DFT results

r2SCAN meta-GGA gives V2Pd5Cu (P4/mmm) a volume of the conventional unit cell (Z = 1) of 113.9 Å³.
r2SCAN meta-GGA gives tetragonal MgCuAgHfTe4 (I-4, tetragonal) a volume of the conventional unit cell (16 atoms) of 505.4 Å³ and a volume per atom of 31.59 Å³.
DFT (PBEsol) gives hexagonal YbCuSb (P6_3mc, hexagonal) a volume of the conventional unit cell (Z = 2) of 124.2 Å³.
DFT (PBEsol) gives cubic Li2RhGa (F-43m, cubic) a volume of the conventional unit cell of 210.3 Å³ and a number of atoms in the cell of 16.
r²SCAN+rVV10 predicts that PbHgPuBr6 (P312) has a volume of the conventional unit cell of 317.1 Å³ and a number of atoms in the cell of 9.
DFT (PBE) predicts that monoclinic TiRuV4W2O20 (Pm, monoclinic) has a volume of the conventional unit cell (Z = 1) of 445.5 Å³ and a volume per atom of 15.91 Å³.
DFT (PBEsol) gives tetragonal TiWIrCu (P4mm, tetragonal) a volume of the conventional unit cell (4 atoms) of 57.06 Å³.
PBE+U gives 1T-iron diiodide a volume of the conventional unit cell (3 atoms) of 114.0 Å³.
DFT (PBE) gives rhombohedral La3Fe7Pt2 (R-3m, rhombohedral) a volume of the conventional unit cell (hexagonal axes, Z = 3) of 622.8 Å³.
r2SCAN meta-GGA predicts that tetragonal Tl2In3Ga3Te14 (I-4, tetragonal) has a volume of the conventional unit cell (44 atoms) of 1511 Å³.
SevenNet-l3i5 (machine-learned potential) gives rhombohedral AgAl4 (R-3m, rhombohedral) a volume of the conventional unit cell (hexagonal axes, Z = 3) of 251.9 Å³.
MACE-MPA-0 (machine-learned potential) predicts that Eu3Zn6As4P2 (C2/m) has a volume of the conventional unit cell of 640.5 Å³ and a number of formula units Z of 2.
DFT (PBEsol) gives cubic TiTaNb2 (F-43m, cubic) a volume of the conventional unit cell (16 atoms) of 275.4 Å³.
r²SCAN+rVV10 gives triclinic Ti2F13 (P-1, triclinic) a volume of the conventional unit cell (Z = 1) of 207.4 Å³.
r2SCAN meta-GGA gives monoclinic CrAu5 (Cm, monoclinic) a volume of the conventional unit cell of 207.0 Å³ and a number of formula units Z of 2.
r2SCAN meta-GGA predicts that orthorhombic SiS2 (silicon(IV) sulfide) (Fdd2, orthorhombic) has a volume of the conventional unit cell of 1849 Å³ and a number of formula units Z of 24.
r2SCAN meta-GGA gives ZrCr2Al5 (I4/mmm) a volume of the conventional unit cell (16 atoms) of 253.6 Å³ and a volume per atom of 15.85 Å³.
BLYP gives monoclinic Ta2SnO6 (C2/m, monoclinic) a volume of the conventional unit cell (18 atoms) of 276.8 Å³.
DFT (PBE) predicts that wurtzite carborundum has a volume of the conventional unit cell of 41.96 Å³ and a number of formula units Z of 2.
r2SCAN meta-GGA predicts that monoclinic BaCo2SnN2 (P2_1/c, monoclinic) has a volume of the conventional unit cell (Z = 8) of 867.4 Å³ and a volume per atom of 18.07 Å³.
DFT (PBEsol) gives triclinic Na4AuI2Cl (P-1, triclinic) a volume of the conventional unit cell of 457.3 Å³ and a number of atoms in the cell of 16.
DFT (PBE) predicts that tetragonal CSi3 (P-4m2, tetragonal) has a volume of the conventional unit cell of 59.79 Å³ and a number of formula units Z of 1.
HSE06 hybrid DFT predicts that Cu3SbS4 (P-43m) has a volume of the conventional unit cell (Z = 1) of 157.3 Å³ and a volume per atom of 19.66 Å³.
GFN1-xTB (tight binding) predicts that orthorhombic In3Al2NP4 (Imm2, orthorhombic) has a volume of the conventional unit cell (20 atoms) of 441.5 Å³ and a volume per atom of 22.07 Å³.
r2SCAN meta-GGA gives monoclinic Pt8Cu2In (C2/m, monoclinic) a volume of the conventional unit cell of 330.9 Å³, a number of atoms in the cell of 22 and a volume per atom of 15.04 Å³.
r2SCAN meta-GGA predicts that cubic Cu7Au (Fm-3m, cubic) has a volume of the conventional unit cell of 393.0 Å³ and a number of formula units Z of 4.
r2SCAN meta-GGA gives monoclinic CaBiF5 (P2_1/c, monoclinic) a volume of the conventional unit cell of 414.1 Å³ and a number of formula units Z of 4.
r²SCAN+rVV10 gives Cu2ZrBr6 (P-3) a volume of the conventional unit cell of 240.8 Å³ and a number of atoms in the cell of 9.
GFN1-xTB (tight binding) gives In4PAs3 (Pmm2) a volume of the conventional unit cell of 221.3 Å³ and a number of formula units Z of 1.
PET-MAD-S 1.6 (machine-learned potential) predicts that Zr6PtIn (Pm-3) has a volume of the conventional unit cell (Z = 1) of 170.9 Å³ and a volume per atom of 21.37 Å³.
GFN1-xTB (tight binding) gives trigonal Ga2PAs (P3m1, trigonal) a volume of the conventional unit cell of 278.7 Å³ and a number of formula units Z of 3.
r²SCAN+rVV10 gives Tm2Ge3Te6 (C2) a volume of the conventional unit cell (Z = 2) of 667.3 Å³.